Task: estimate the rev-vdW-DF2 result for Hf$_2$PtS$_6$ [P$\bar{3}$m1, #164].
Answer: conventional cell volume 187.9 Å³, number of formula units Z 1 and volume per atom 20.88 Å³

Task: estimate the SCAN result for zincblende beryllium selenide [F$\bar{4}$3m, #216].
Answer: conventional cell volume 136.9 Å³ and number of formula units Z 4

Q: What does DFT-r2SCAN give for ScWC$_2$ [R$\bar{3}$m, #166]?
A: The unit cell volume (hexagonal axes) is 133.2 Å³ and the number of atoms in the cell is 12.

Q: What does DFT (LDA) give for zincblende aluminum phosphide?
A: The unit cell volume (8 atoms) is 161.8 Å³ and the volume per atom is 20.23 Å³.

Q: What does DFT-HSE06 give for Nb$_2$MoW [Ama2, #40]?
A: The cell volume V is 270.7 Å³ and the number of formula units Z is 4.

Q: What does Stillinger-Weber (force field) give for HgZn$_7$Se$_4$S$_4$ [Pm, #6]?
A: The unit cell volume is 352.9 Å³ and the number of atoms in the cell is 16.

Q: What does DFT-r2SCAN give for KBaRe2O6 [Fm-3m]?
A: The cell volume V is 500.0 Å³ and the number of atoms in the cell is 40.

Task: estimate the DFT-PBE result for HfZr$_3$O$_8$ [Immm, #71].
Answer: cell volume 311.7 Å³ and number of formula units Z 2

Q: What does DFT-r2SCAN give for GaFeO3 [Pm-3m]?
A: The cell volume V is 51.40 Å³, the number of formula units Z is 1 and the volume per atom is 10.28 Å³.

Q: What does r²SCAN+rVV10 give for Pt$_2$VS$_6$ [P$\bar{1}$, #2]?
A: The cell volume is 349.2 Å³ and the number of atoms in the cell is 18.

Task: estimate the BEEF-vdW result for LaNi$_4$Si [Cmmm, #65].
Answer: unit cell volume 176.3 Å³ and number of atoms in the cell 12

Task: estimate the DFT-r2SCAN result for PbSnSTe [P4/mmm, #123].
Answer: conventional cell volume (4 atoms) 119.4 Å³ and volume per atom 29.84 Å³

Q: What does DFT-PBEsol give for Co$_2$NbGe$_2$ [I4/mmm, #139]?
A: The unit cell volume is 135.4 Å³ and the number of atoms in the cell is 10.

Q: What does DFT-r2SCAN give for Fe$_3$Co$_2$In$_3$ [R3m, #160]?
A: The unit cell volume (hexagonal axes) is 353.5 Å³ and the number of formula units Z is 3.

Task: estimate the DFT-r2SCAN result for Ce$_2$Th$_3$PuP$_6$ [C2/m, #12].
Answer: cell volume 610.1 Å³ and number of atoms in the cell 24

Task: estimate the DFT-PBE result for T-La2CuO4 [I4/mmm].
Answer: cell volume V 192.2 Å³ and number of atoms in the cell 14